DFT results

Crystal	Symmetry	Functional	Result
Cu1 Ni2 Sr2	Immm	DFT (r2SCAN)	average volume per atom 21.0 A^3/atom
Cd1 Mg2 O16 Te2 Zn7	C2221	hybrid DFT (HSE06)	calculated energy gap 2.92 eV
Ba1 Cu10 P4	C2/m	DFT (r2SCAN)	bulk modulus B 104 GPa
Co5 Mo1	P-62m	r2SCAN + SOC	magnetocrystalline anisotropy K 1.73 MJ/m³; magnetic anisotropy energy (MAE) 0.15 meV per magnetic atom; anisotropy field 3.8 T; magnetic hardness parameter κ 1.30; upper bound on (BH)_max 256 kJ/m³; spin-only saturation magnetization μ₀M_s 1.14 T